First-principles data

Q: What does r²SCAN+rVV10 give for an I41md NbAs (001)/P4/mmm BaNb4O6 (001) stack?
A: The junction contact potential is 1.25 eV.